Computed values

Crystal  Symmetry  Functional  Result
Ba₂Zr₆BCl₁₇  I4/m, tetragonal  r2SCAN and r2SCAN+rVV10  ion-clamped dielectric constant 4.30; ionic permittivity 4.50; index of refraction 2.07; optical anisotropy Δn 0.060; sub-gap reflectivity R 0.122; αe 80.5 Å³ per formula unit
LuBiO₃  R3c, rhombohedral  r2SCANh  ion-clamped dielectric constant 4.63; min. optical phonon freq. (Γ point) 73 1/cm; highest zone-centre phonon wavenumber with the longitudinal-optical (LO) correction 648 1/cm
Sr₂Hf₃O₈  C2/m, monoclinic  HSE06 hybrid DFT  ion-clamped dielectric constant 3.36; index of refraction 1.83; optical anisotropy Δn 0.148; sub-gap reflectivity R 0.087; αe 20.7 Å³ per formula unit
LiTl₃Mo₂O₈  P6₃mc, hexagonal  HSE06 hybrid DFT  ion-clamped dielectric constant 3.80; index of refraction 1.95; optical anisotropy Δn 0.022; sub-gap reflectivity R 0.104; αe 28.4 Å³ per formula unit
Cs7Ni4F15  P21/c  HSE06 hybrid DFT  ion-clamped dielectric constant 2.33; index of refraction 1.53; optical anisotropy Δn 0.009; sub-gap reflectivity R 0.043; αe 36.0 Å³ per formula unit